Calculated properties

Within DFT-r2SCAN, SrAu4Ge2 (space group C2/m) is found to have an elastic constant (C11) of 108 GPa, an elastic constant (C12) of 79.9 GPa, an elastic constant (C13) of 73.8 GPa, an elastic constant (C22) of 84.9 GPa, an elastic constant (C23) of 58.7 GPa and an elastic constant (C33) of 109 GPa.
Within DFT-r2SCAN, Cu2ZrTeS2 (space group C2/m, No. 12) is found to have an elastic constant (C44) of 1.8 GPa, an elastic constant (C55) of 20.8 GPa, an elastic constant (C66) of 28.3 GPa, an elastic constant (C15) of 18.1 GPa, an elastic constant (C25) of 13.5 GPa and an elastic constant (C35) of 17.1 GPa.
Within DFT-r2SCAN, ScZr2Ru4Ga (space group R-3m, No. 166) is found to have an elastic constant (C11) of 285 GPa, an elastic constant (C12) of 128 GPa, an elastic constant (C13) of 146 GPa, an elastic constant (C33) of 276 GPa, an elastic constant (C44) of 86.0 GPa and an elastic constant (C14) of 13.5 GPa.
Within r2SCAN+U+rVV10, Mn2IBrCl2 (space group R3m) is found to have an elastic constant (C11) of 63.3 GPa, an elastic constant (C12) of 20.4 GPa, an elastic constant (C13) of 9.3 GPa, an elastic constant (C33) of 24.7 GPa, an elastic constant (C44) of 6.2 GPa and an elastic constant (C14) of -1.5 GPa.
Within DFT-r2SCAN, Hf6ZnAs2 (space group P-62m, No. 189) is found to have an elastic constant (C11) of 249 GPa, an elastic constant (C12) of 92.9 GPa, an elastic constant (C13) of 91.7 GPa, an elastic constant (C33) of 200 GPa and an elastic constant (C44) of 95.6 GPa.
YRuRhP2 (space group I-4m2, No. 119) was studied in DFT-r2SCAN, where its elastic constant (C11) equals 320 GPa, its elastic constant (C12) equals 130 GPa, its elastic constant (C13) equals 114 GPa, its elastic constant (C33) equals 288 GPa, its elastic constant (C44) equals 92.7 GPa and its elastic constant (C66) equals 145 GPa.
Within DFT-r2SCAN, MgZn2-type HfAl2 is found to have an elastic constant (C11) of 271 GPa, an elastic constant (C12) of 54.0 GPa, an elastic constant (C13) of 63.9 GPa, an elastic constant (C33) of 247 GPa and an elastic constant (C44) of 97.1 GPa.
Within r2SCAN+rVV10, P2S3 (space group Pmn2_1, No. 31) is found to have an elastic constant (C11) of 96.6 GPa, an elastic constant (C12) of 3.8 GPa, an elastic constant (C13) of 23.1 GPa, an elastic constant (C22) of 23.6 GPa, an elastic constant (C23) of 3.3 GPa and an elastic constant (C33) of 24.7 GPa.
Within DFT-r2SCAN, Y4InAlO (space group Cmcm, No. 63) is found to have an elastic constant (C44) of 31.8 GPa, an elastic constant (C55) of 50.8 GPa and an elastic constant (C66) of 31.7 GPa.
Sr2SnGe (space group P21/m) was studied in DFT-r2SCAN, where its elastic constant (C44) equals 36.0 GPa, its elastic constant (C55) equals 23.7 GPa, its elastic constant (C66) equals 26.6 GPa, its elastic constant (C15) equals -1.0 GPa, its elastic constant (C25) equals 0.9 GPa and its elastic constant (C35) equals 3.9 GPa.
Y2Ga6Al (space group P-3m1, No. 164) was studied in DFT-r2SCAN, where its elastic constant (C11) equals 118 GPa, its elastic constant (C12) equals 63.2 GPa, its elastic constant (C13) equals 54.3 GPa, its elastic constant (C33) equals 157 GPa, its elastic constant (C44) equals 47.2 GPa and its elastic constant (C14) equals -17.8 GPa.
Within r2SCAN+U, TaMoO4 (space group Cmmm) is found to have an elastic constant (C11) of 505 GPa, an elastic constant (C12) of 26.6 GPa, an elastic constant (C13) of 214 GPa, an elastic constant (C22) of 411 GPa, an elastic constant (C23) of 124 GPa and an elastic constant (C33) of 443 GPa.